Q: What does r²SCAN+rVV10 give for the (101) surface of lanthanum gallium bismuth nitride (La₇GaBi₂N₂) (space group I4/mmm, No. 139) (half a plane of Ga termination above La)?
A: The mean in-plane tensile surface stress is 0.9 N/m.

Q: What does r²SCAN shifted to the HSE06 gap give for copper(I) perrhenate (CuReO₄) (space group I4₁cd, No. 110)?
A: The calculated offset of the absorption onset above the band gap is 0.05 eV, the direct absorption onset at α = 10 μm⁻¹ is 2.78 eV, the α_direct at λ = 589 nm is 0.00 per μm and the ideal solar cell efficiency η (thickness L = 0.5 μm, direct absorption) is 8.6 %.

Q: What does r2SCAN give for La₂Pd₆Al intermetallic (space group R-3m, No. 166)?
A: The average La Bader charge is 1.59 e, the average Pd Bader charge is -0.83 e and the average Al Bader charge is 1.79 e.

Task: estimate the r2SCAN result for CuAu2Zn (space group I-4m2).
Answer: electric field gradient V_zz at Cu 1.14 ×10²¹ V/m², EFG asymmetry (Cu) 0.02, Cu quadrupolar coupling magnitude 6.08 MHz, highest nuclear quadrupole resonance frequency of copper 3.04 MHz, electric field gradient V_zz at Zn 0.45 ×10²¹ V/m² and EFG asymmetry (Zn) 0.05

Task: estimate the PBEsol result for BeCd2Te3 (space group P3m1) (+2.4% biaxial strain in the (0001) plane).
Answer: frequency of the lowest Γ-point optical mode (negative values denote imaginary frequencies) 21.34 cm-1

Task: estimate the r2SCAN result for a single silicon impurity atom in C₃NTi₄ (space group Pm-3m, No. 221) (remark: it replaces Ti; with a chemical potential of -2.0 eV for the replaced atom).
Answer: heat of solution ΔH_sol from the pure element 2.28 eV

Task: estimate the HSE06 result for C₁₂H₁₅Cl₂CoN₄O (space group P-1, No. 2).
Answer: calculated band-gap energy 4.0 eV

Task: estimate the r²SCAN+rVV10 result for sodium thallium niobium selenide (Na₃Tl₂NbSe₆) (space group C2/m, No. 12).
Answer: nearest-neighbour bond length d(Nb–Se) 2.60 Å, nearest-neighbour bond length d(Na–Se) 2.91 Å and nearest-neighbour bond length d(Tl–Se) 2.92 Å

Q: What does r²SCAN + spin-orbit coupling give for potassium sodium thorium fluoride (K₂NaThF₈) (space group Pmmm, No. 47)?
A: The magnetocrystalline anisotropy energy per unit volume is 0.015 MJ/m³, the magnetocrystalline energy is 0.0091 meV per magnetic atom and the spin magnetisation is 0.06 T.

Task: estimate the HSE06 result for zinc manganese selenide (ZnMnSe₂) (space group I-42d, No. 122).
Answer: largest atom-resolved magnetic moment 4.40 Bohr magnetons, magnetisation μ_0M 0.00 T and min(E_non-FM) − E_FM -48 meV per magnetic atom

Task: estimate the r2SCAN result for Li3Nb4VO12 (space group P1).
Answer: V/N 11 Å3/atom

Q: What does r2SCAN give for Mg6Pd2Au (space group P-3m1)?
A: The mean atoms-in-molecules (AIM) basin volume for Mg is 7.0 Å3, the mean atoms-in-molecules (AIM) basin volume for Pd is 42.7 Å3 and the mean atoms-in-molecules (AIM) basin volume for Au is 34.8 Å3.

Task: estimate the r2SCAN result for Ta₂WGa₂ intermetallic (space group P4/mbm, No. 127).
Answer: d_NN(Ga–Ga) 2.42 Å, nearest-neighbour bond length d(Ta–Ga) 2.57 Å and nearest-neighbour bond length d(W–Ga) 2.65 Å

Q: What does r²SCAN+rVV10 give for a MoTeS/WS₂ heterobilayer?
A: The interfacial binding energy (E_b) is 17.80 meV Å⁻², the interlayer distance is 3.368 Å and the potential step due to the interface dipole is 0.054 eV.

Task: estimate the r²SCAN+U result for BaNd2NiO5 (space group Immm).
Answer: single-axis rms displacement u_rms (Ba, 0 K) 0.043 Å, single-axis rms displacement u_rms (Nd, 0 K) 0.030 Å, single-axis rms displacement u_rms (Ni, 0 K) 0.042 Å and single-axis rms displacement u_rms (O, 0 K) 0.061 Å

Task: estimate the BEEF-vdW result for Ga4Sb3N (space group Pm-3m).
Answer: frequency of the lowest Γ-point optical mode (negative values denote imaginary frequencies) -258.0 cm-1